According to DFT (r2SCAN), NbZnGaAl in I-4m2 has an ε_2^inter(0.5 eV) of 8.6, an ε_2^inter(0.75 eV) of 19, an ε_2^inter(1 eV) of 26, an ε_2^inter(1.25 eV) of 19, an ε_2^inter(1.5 eV) of 9.6 and an ε_2^inter(2 eV) of 18. According to r²SCAN + spin-orbit coupling, holes in Al2O3 in Pbcn has a thermopower at 600 K for a doping level of 1e+18 cm⁻³ of 812 μV K⁻¹, a thermopower at 600 K for a doping level of 1e+19 cm⁻³ of 614 μV K⁻¹, a thermopower at 600 K for a doping level of 1e+20 cm⁻³ of 418 μV K⁻¹ and a thermopower at 600 K for a doping level of 1e+21 cm⁻³ of 241 μV K⁻¹. At the DFT (r2SCAN) level, Sr4HfTiO8 in Cmmm shows a magnetic moment of 0.00 μB per atom. According to r²SCAN + spin-orbit coupling, hole transport in Pd₃Ca₂O₈ in R3̄m (remark: The undoped crystal's own electrons and holes change the coefficient by 10 μV/K or more up to 10¹⁹ per cm³ at 900 K, and the second set's often at heavier doping and lower temperature too. Those values, of which some even have their sign reversed, hang on the gap, and on giving electrons and holes the same relaxation time. r2SCAN usually makes a gap too narrow. HSE06 gives these bands a gap of 2.78 eV; The holes are so heavy that they may hop rather than move in bands, which the calculation assumes) has a thermopower at 900 K for a doping level of 1e+18 cm⁻³ of -140 μV K⁻¹, a thermopower at 900 K for a doping level of 1e+19 cm⁻³ of 603 μV K⁻¹, a thermopower at 900 K for a doping level of 1e+20 cm⁻³ of 450 μV K⁻¹ and a thermopower at 900 K for a doping level of 1e+21 cm⁻³ of 255 μV K⁻¹. According to AFQMC on cohesion (with the RPA's size correction), layered RhLiO₂ in R3̄m has an E_coh (AFQMC) of 4.67 eV per atom and a proportion of the cohesion energy arising from correlation effects of 53 %. At the r²SCAN+U+rVV10 level, TlAg2MoCl6 in R-3 shows an energy offset ΔE to the next same-spin valence band of 0.00 eV. At the DFT (r2SCAN) level, AuSb2As in Cm shows an electronic density of states N(E_F) with SO coupling of 0.33 per eV per atom. At the r²SCAN+rVV10 level, C₁₄H₁₂Cl₂O₂ in P1̄ shows a shear modulus of elasticity of 4.8 GPa, an elastic modulus (E) of 12.8 GPa, a Poisson's ratio ν of 0.33, a density ρ of 1.56 g/cc, a bulk modulus of 12.1 GPa and an A_U of 3.6. At the DFT (r2SCAN) level, V₂Ba₂OSe₂F₂ in I4/mmm shows a bulk modulus B of 71 GPa. According to DFT-PBEsol, CuPtPO₂ in Cmc2₁ has a bulk modulus B of 126 GPa. According to r²SCAN+rVV10, La₃SbP₂ in Immm has a shear modulus of elasticity of 41.8 GPa, an elastic modulus (E) of 104 GPa, a Poisson's ratio ν of 0.25, a density ρ of 5.54 g/cc, a bulk modulus of 68.9 GPa and an A_U of 0.88. According to r²SCAN+U, CrHoTeO₆ in P3̄1c has a percent a-axis strain at 1% volumetric strain of 0.23 and a relative change in cell parameter c (%) for a relative volume change of 1% of 0.54. According to r²SCAN + spin-orbit coupling, Mn₄CrTa₅ in P4/mmm has an orbital contribution to the Cr magnetic moment with spins oriented along the c axis of -0.023 Bohr magnetons and an orbital moment of Cr for a-axis magnetisation of -0.019 Bohr magnetons. At the r²SCAN+U+rVV10 level, Cr₂O₅ in Pmmn (at 600 K) shows a 3rd-order/2nd-order force ratio in percent for thermal displacements with classical statistics of 22, a 4ph percentage of the scattering rate of heat-carrying modes of 27 and a coherence contribution to lattice thermal conductivity in percent of 14. At the r²SCAN+rVV10 level, PtLa₃Sb in Pnma shows a Sb-site V_zz of 4.81 ×10²¹ V/m², a η_Q(Sb) of 0.36, a magnitude of the Sb quadrupole coupling constant of 63.1 MHz and a highest nuclear quadrupole resonance frequency of antimony of 18.5 MHz. According to DFT (r2SCAN), IrPd₂Te₂ in Ibam has a DOS(E_F) of 0.29 per eV per atom. According to DFT (r2SCAN), Fe₆TiGe₆ in P6/mmm has a bulk resistivity times mean free path along the axis where the product is largest of 213 ×10⁻¹⁶ Ω m². At the r²SCAN+rVV10 level, Ba2AlSe4 in P21/m shows an ω_p of 3.01 eV, a root-mean-square Fermi velocity of 11.9 ×10⁵ m/s, a figure of merit ρ_0λ of 64.1 ×10⁻¹⁶ Ω m², a smallest principal plasma frequency of 0.09 eV, an ω_p,max of 5.22 eV and a product of resistivity and electron mean free path along the most favourable axis of 21.4 ×10⁻¹⁶ Ω m². According to DFT (r2SCAN), WInN₃ in C2/c has a magnetic moment of 0.00 μB per atom. According to DFT-PBEsol, GeSe₂O₆ in P2₁/c has a lowest optical phonon frequency at Γ (imaginary shown as negative) of 76.51 cm^-1, an average high-frequency dielectric constant of 3.669 and a directionally averaged long-wavelength refractive index of 1.915. At the r²SCAN with HSE06 band edges level, the a-Al₂O₃/crystalline AlMo interface (remark: a learned potential made the glass; doubtful) shows a barrier height Φ_Bp of 4.514 eV. At the DFT (r2SCAN) level, Ga₈RuU₂ in P4/mmm shows a DOS(E_F) of 0.35 per eV per atom. According to r²SCAN+rVV10 with HSE06 band edges, the P6₃/mcm Zr₅Ge₃(101̄0)/P2/c YTaO₄(001) contact (remark: this method failed a lab check: a barrier's change between two metals on one substrate) has a barrier height Φ_Bn of 1.12 eV and a barrier height Φ_Bp of 4.51 eV. According to HSE06 + spin-orbit coupling, electron transport in Si₃As₄ in P4̄3m has a thermopower at room temperature for a doping level of 1e+18 cm⁻³ of -444 μV K⁻¹, a thermopower at room temperature for a doping level of 1e+19 cm⁻³ of -253 μV K⁻¹, a thermopower at room temperature for a doping level of 1e+20 cm⁻³ of -101 μV K⁻¹ and a thermopower at room temperature for a doping level of 1e+21 cm⁻³ of -24 μV K⁻¹.